Calculated properties

GaAl₃O₆ (space group Cm, no. 8)
functional: hybrid DFT (HSE06)
remark: doubtful: it includes the strain energy of another functional's geometry
energy of mixing from Ga2O3 and Al2O3 in the C2/m structure: 13.85 meV/atom